Calculated properties

compound, space group, case, theory, remark, result
wurtzite-stannite HgCu₂SiS₄, -, copper vacancy, r2SCAN with HSE06 band edges, -, transition level above valence band (0/-1) 0.07 eV; transition level below conduction band (0/-1) 1.57 eV
HfZrO₄ (HZO), #7, "yttrium at the zirconium position, ordered alloy", DFT (r2SCAN), the host may rearrange around Y_Zr(+1), transition level above valence band (+1/0) -0.14 eV
AlTbSr₂Se₅, #36, aluminum vacancy, r2SCAN+rVV10 with HSE06 band edges, further charges may be stable; 4f levels left out, transition level above valence band (+1/-1) 0.89 eV; transition level below conduction band (+1/-1) 1.57 eV; transition level above valence band (-2/-3) 1.88 eV; transition level below conduction band (-2/-3) 0.58 eV
GaCd₂AgSe₄, #121, cadmium vacancy, r2SCAN+rVV10 with HSE06 band edges, further charges may be stable, transition level above valence band (-1/-2) 0.73 eV; transition level below conduction band (-1/-2) 0.72 eV
PtSi₃P₂, #1, interstitial hydrogen atom, r2SCAN with HSE06 band edges, further charges may be stable, transition level above valence band (+1/-1) 0.94 eV; transition level below conduction band (+1/-1) 0.08 eV
sulvanite copper niobium sulfide, #215, sulfur vacancy, hybrid DFT (HSE06), -, transition level above valence band (+1/0) 1.05 eV; transition level below conduction band (+1/0) 1.58 eV; transition level above valence band (0/-1) 2.52 eV; transition level below conduction band (0/-1) 0.11 eV
InGaS3, Cmc21, Mg on In's site, DD-RSH-CAM, -, transition level above valence band (+1/-1) 1.00 eV; transition level below conduction band (+1/-1) 2.24 eV
SrS2, I4/mcm, F on S's site, DD-RSH-CAM, further charges may be stable, transition level above valence band (0/-1) 0.52 eV; transition level below conduction band (0/-1) 2.48 eV